Calculated properties

Q: What does PET-MAD, harmonic, at constant volume, on a structure that the potential relaxed and DFT didn't give for GeSb2Se6 (space group P-1)?
A: The constant-volume heat capacity CV at 298 K (MLIP, harmonic approximation) is 216.0 J/(mol K).

Q: What does a learned potential, harmonic, at constant volume, on a structure that the potential relaxed and DFT didn't give for Ga2GeSe (space group I-42d, tetragonal)?
A: The constant-volume heat capacity CV at 298 K (MLIP, harmonic approximation) is 93.6 J/(mol K).